Calculated properties

Crystal & Symmetry & Theory & RPA equilibrium volume [Å³/atom] \\
\hline
CdLiCl$_3$ & C2/m, #12 & the RPA on the volume (on r2SCAN's orbitals) & 21.88 \\
Rh$_8$Y$_3$Ca & R3m, #160 & the RPA on the volume (on r2SCAN's orbitals) & 17.62 \\